Q: What does r2SCAN + spin-orbit coupling give for holes in Na2MgGeO4 [Pc] (remark: The holes are so heavy that they may hop rather than move in bands, which the calculation assumes)?
A: The S (300 K, doping 1e+18 cm⁻³) is 769 μV/K, the S (300 K, doping 1e+19 cm⁻³) is 571 μV/K, the S (300 K, doping 1e+20 cm⁻³) is 374 μV/K and the S (300 K, doping 1e+21 cm⁻³) is 187 μV/K.